DFT results

At the r2SCAN meta-GGA level, Ca5Cu2Rh2O12 [P1] shows a bulk modulus B0 of 98 GPa.

According to r2SCAN meta-GGA, Ca3MgRh [C2/m] has a bulk modulus B0 of 30 GPa.